Computed values

PBEsol run on Ba2BrSb in No. 166 (remark: doubtful: two programs disagree under PBEsol) finished: unit-cell volume (hexagonal axes) = 485.7 Å³, number of formula units Z = 3, volume per atom = 40.48 Å³
rev-vdW-DF2 run on SeTi in No. 194 finished: unit-cell volume (Z = 2) = 68.05 Å³
MACE-MPA-0+D3(BJ) (machine-learned potential) run on Ga8P3As5 in P2 finished: unit-cell volume = 349.1 Å³, number of formula units Z = 1
HSE06 run on Bi3Hf2Sn in No. 115 finished: unit-cell volume (Z = 1) = 153.4 Å³, volume per atom = 25.56 Å³
r2SCAN run on AlGaO3 in No. 155 finished: unit-cell volume (hexagonal axes) = 272.9 Å³, number of formula units Z = 6, volume per atom = 9.095 Å³
r2SCAN run on Cs2ZrCl6 in Fm-3m finished: unit-cell volume (36 atoms) = 1153 Å³, volume per atom = 32.02 Å³
r²SCANh run on LaIr2 in Fd-3m finished: unit-cell volume (Z = 8) = 453.6 Å³
r2SCAN run on Al2Ga3Y in No. 164 finished: unit-cell volume = 110.8 Å³, number of atoms in the cell = 6
r2SCAN run on B6Ge2Ni21 in No. 225 finished: unit-cell volume (116 atoms) = 1115 Å³, volume per atom = 9.610 Å³
r²SCAN+rVV10 run on BaCrSe2 in No. 129 finished: unit-cell volume (8 atoms) = 217.4 Å³
r2SCAN run on NaO in No. 123 finished: unit-cell volume (2 atoms) = 20.43 Å³, volume per atom = 10.21 Å³
r²SCAN+rVV10 run on Cl6CuInRb2 in No. 225 finished: unit-cell volume = 1007 Å³, number of atoms in the cell = 40
r2SCAN run on Ca3Pd13Sb2 in No. 65 finished: unit-cell volume = 669.2 Å³, number of atoms in the cell = 36
revTPSS run on CdCs2O6Se2 in No. 166 finished: unit-cell volume (hexagonal axes, Z = 3) = 627.8 Å³
LAK run on Al2Ge2Y in No. 164 finished: unit-cell volume = 106.2 Å³, number of atoms in the cell = 5
PET-OMAD-S (machine-learned potential) run on K4TlInCl6 in C2/m finished: unit-cell volume = 737.2 Å³, number of atoms in the cell = 24
MACE-MPA-0 (machine-learned potential) run on PtPb4 in Ccce finished: unit-cell volume (Z = 4) = 572.4 Å³
r²SCAN+rVV10 run on YTa3S6 in P6322 finished: unit-cell volume (20 atoms) = 395.6 Å³, volume per atom = 19.78 Å³
r2SCAN run on GaRh6V in No. 123 finished: unit-cell volume (Z = 1) = 108.9 Å³, volume per atom = 13.61 Å³
PBEsol run on Zn3CdO8 in R-3 finished: unit-cell volume (hexagonal axes, 36 atoms) = 368.9 Å³
r2SCAN run on CNNaS in No. 160 finished: unit-cell volume (hexagonal axes) = 235.2 Å³, number of formula units Z = 3
PET-OMat-S (machine-learned potential) run on K2Mg2SnTe4 in No. 12 finished: unit-cell volume (Z = 2) = 644.5 Å³
r²SCAN+rVV10 run on MnNaTe2 in No. 7 finished: unit-cell volume = 240.6 Å³, number of atoms in the cell = 8
r2SCAN run on spherocobaltite (CCoO3) finished: unit-cell volume (hexagonal axes, 30 atoms) = 277.5 Å³